Computed values

Formula & Symmetry & Functional & Remark & Result \\
\hline
Li2NiRu3Si2 & P-4m2 & r2SCAN & - & unit-cell volume 92.64 Å³; number of atoms in the cell 8 \\
FeAmI₆ & C2/m & r2SCAN+U+rVV10 & - & unit cell volume 622.6 Å³; number of atoms in the cell 16 \\
Lu₂ZrP₃ & I4/mmm & PBEsol & doubtful: it relaxed to a cell whose proportions differ from the given one's by over 8% & conventional cell volume 231.0 Å³; number of formula units Z 2 \\
A15 Nb3Pt & Pm-3n & r2SCAN & - & unit-cell volume 138.1 Å³; number of atoms in the cell 8 \\
PdIn₁₀S₁₀ & Pbam & r2SCAN+rVV10 & - & volume of the conventional unit cell (42 atoms) 1004 Å³; volume per atom 23.91 Å³ \\
monoclinic calcium carbide-II & - & HSE12s & - & unit cell volume (Z = 4) 192.9 Å³; volume per atom 16.08 Å³ \\
potassium hexafluorohafnate (K₂HfF₆) & Fm3̄m & r2SCAN & - & unit cell volume (Z = 4) 615.6 Å³; volume per atom 17.10 Å³ \\
terbium dialuminide (TbAl₂) & P6/mmm & r2SCAN & - & cell volume 63.00 Å³; number of formula units Z 1; volume per atom 21.00 Å³ \\